Computed values

formula; space group; theory; remark; result
CaLaPdAg; F-43m, no. 216; r2SCAN; -; conventional cell volume (16 atoms) 395.2 Å³
ScAlO3; R3m; SevenNet-l3i5+D3(BJ) (machine-learned potential); -; "conventional cell volume (hexagonal axes) 156.4 Å³; number of formula units Z 3"
In2SbAs; P-4m2; CHGNet 0.3.0 (machine-learned potential); -; "conventional cell volume (4 atoms) 131.1 Å³; volume per atom 32.78 Å³"
Ca6Au2Si9; Fmm2, no. 42; r2SCAN; -; "conventional cell volume 2992 Å³; number of atoms in the cell 136; volume per atom 22.00 Å³"
Cd4SSe3; R3m, no. 160; LDA; -; "conventional cell volume (hexagonal axes) 641.4 Å³; number of formula units Z 3"
TiMn2O6; P-31m, no. 162; MACE-MPA-0 (machine-learned potential); not the ground state; conventional cell volume (9 atoms) 89.95 Å³
fluorite-type CoSi2; Fm-3m; RPBE; -; conventional cell volume (Z = 4) 156.6 Å³
HfGeNb2O8; Pmm2, no. 25; r2SCAN+rVV10; -; "conventional cell volume 127.8 Å³; number of atoms in the cell 12"
ZrNbGe; P4/nmm, no. 129; MACE-MPA-0 (machine-learned potential); -; conventional cell volume (Z = 2) 113.0 Å³
La3CuZrS7; P63, no. 173; r2SCAN; -; "conventional cell volume 578.9 Å³; number of formula units Z 2; volume per atom 24.12 Å³"
BaEuSi4; P-3m1, no. 164; PET-OMat-S (machine-learned potential); -; "conventional cell volume (6 atoms) 138.7 Å³; volume per atom 23.11 Å³"
Sr4Ti3O10; I4/mmm, no. 139; PET-OMAD-S (machine-learned potential); -; "conventional cell volume 422.8 Å³; number of formula units Z 2"
LiIn2PuBr6; R-3, no. 148; r2SCAN+rVV10; -; conventional cell volume (hexagonal axes, Z = 3) 952.8 Å³
potassium bismuth sulfide (KBiS2); P-3m1, no. 164; r2SCAN; -; conventional cell volume (Z = 1) 110.3 Å³
BaSnTi2O6; Pmm2, no. 25; MACE-MPA-0 (machine-learned potential); -; "conventional cell volume 152.5 Å³; number of atoms in the cell 10"
SnPbSi2O8; C2/m, no. 12; PBEsol; -; conventional cell volume (24 atoms) 248.8 Å³